Calculated properties

Boltzmann transport at a constant relaxation time (r²SCAN's bands fitted to HSE06's, with spin-orbit coupling) run on CdSb2 (space group I4_122, No. 98), temperature: 600, bands: hse06, doping: 19 finished: Seebeck coefficient with 10¹⁹ holes per cm³ at 600 K from the bands alone = 432 μV/K, conductivity mass with 10¹⁹ holes per cm³ at 600 K = 0.46 mₑ, complexity factor with 10¹⁹ holes per cm³ at 600 K = 6.2, peak power factor with holes at 600 K for 10 fs = 61.5 μW/(cm K²), peak power factor with holes at 600 K for 10 fs along the best axis = 68.1 μW/(cm K²), ratio of the best axis's peak power factor with holes at 600 K to the worst axis's at that doping = 1.4